Computed values

Compound, Symmetry, Theory, Calculated bandgap [eV]
CaSiP₂O₈, "C2/m, monoclinic", HSE06, 7.5
UBaNaCl₆, "P3̄1c, trigonal", r2SCAN+U, 2.6